First-principles data

| compound | symmetry | theory | result |
|---|---|---|---|
| Sn5C4Si | Cm | DFT (PBEsol) | unit cell volume 355.5 Å³; number of formula units Z 2 |
| GaIn5P6 | P-4m2 | r2SCAN meta-GGA | cell volume 297.5 Å³; number of formula units Z 1 |
| RhRu | P-3m1 | DFT (PBE) | unit-cell volume (4 atoms) 55.69 Å³ |
| ZrTa2C3 | P4/nmm | DFT (PBEsol) | unit cell volume 137.8 Å³; number of formula units Z 2 |
| SnGeP2 | Ima2 | r2SCAN meta-GGA | cell volume 323.0 Å³; number of formula units Z 4; volume per atom 20.19 Å³ |
| hcp Zn | - | PET-OMAD-S (machine-learned potential) | volume of the unit cell (2 atoms) 28.32 Å³ |
| double perovskite CrFeLa2O6 | R-3 | DFT (PBE) | unit-cell volume (hexagonal axes, Z = 3) 362.4 Å³; volume per atom 12.08 Å³ |
| Ti2LaKO6 | P4/mmm | MACE-MPA-0 (machine-learned potential) | cell volume V (10 atoms) 122.0 Å³ |
| CdCs2GeCl6 | Fm-3m | HSE06 hybrid DFT | unit-cell volume 1194 Å³; number of atoms in the cell 40 |
| EuThGe2O7 | C2 | r2SCAN meta-GGA | unit cell volume 343.9 Å³; number of atoms in the cell 22 |
| Ti2PdNi3Al2 | P3m1 | PET-OMat-S (machine-learned potential) | cell volume (Z = 1) 112.2 Å³; volume per atom 14.02 Å³ |
| HgZn3Se2Te2 | Pmm2 | Stillinger-Weber (force field) | volume of the conventional unit cell 213.7 Å³; number of atoms in the cell 8 |
| GaAlY2O4S2 | I4mm | BEEF-vdW | cell volume V (20 atoms) 308.9 Å³ |
| C14 Be2V | P63/mmc | r2SCAN meta-GGA | volume of the unit cell 116.2 Å³; number of atoms in the cell 12 |
| Al2ZnSiN4 | I-42m | PBEsol+D3(BJ) | unit-cell volume 163.5 Å³; number of atoms in the cell 16 |
| ScZr2Rh4Zn | R-3m | PET-MAD-S 1.6 (machine-learned potential) | cell volume (hexagonal axes, Z = 3) 389.9 Å³ |
| In2Na2GeS6 | Cc | optB86b-vdW | unit-cell volume (44 atoms) 1110 Å³ |
| ZnAu2MgCa | I-4m2 | r2SCAN meta-GGA | unit cell volume (10 atoms) 208.5 Å³; volume per atom 20.85 Å³ |
| Nb2CaSrO6 | Pmn21 | DFT (PBEsol) | unit cell volume 250.0 Å³; number of formula units Z 2 |
| BiSbTe3 | Cm | PBE+D3(BJ) | unit-cell volume 976.9 Å³; number of atoms in the cell 30; volume per atom 32.56 Å³ |
| Y5GeTe4 | I4/m | r2SCAN+rVV10 | unit cell volume (20 atoms) 566.2 Å³ |
| TaSc2KO6 | P4mm | r2SCAN meta-GGA | unit cell volume 127.8 Å³; number of atoms in the cell 10 |
| Ga6InNi8Zr | P4/mmm | r2SCAN+rVV10 | conventional cell volume (Z = 1) 203.5 Å³ |
| ZnTa3 | Fm-3m | r2SCAN meta-GGA | unit cell volume (Z = 4) 273.4 Å³ |